Computed values

| crystal | symmetry | theory | result |
|---|---|---|---|
| CrCo2Ni9 | P4/mmm | r2SCAN meta-GGA | Cr-site V_zz -0.48 ×10²¹ V/m²; electric field gradient asymmetry η at the chromium nucleus 0.00; magnitude of the Cr quadrupole coupling constant 1.75 MHz; max. NQR freq. (Cr) 0.876 MHz; Co-site V_zz -5.15 ×10²¹ V/m²; electric field gradient asymmetry η at the cobalt nucleus 0.00 |
| Ni6RhV | Amm2 | r2SCAN meta-GGA | V-site V_zz 0.27 ×10²¹ V/m²; electric field gradient asymmetry η at the vanadium nucleus 0.37; magnitude of the V quadrupole coupling constant 0.337 MHz; max. NQR freq. (V) 0.071 MHz; Rh-site V_zz 7.31 ×10²¹ V/m²; electric field gradient asymmetry η at the rhodium nucleus 0.53 |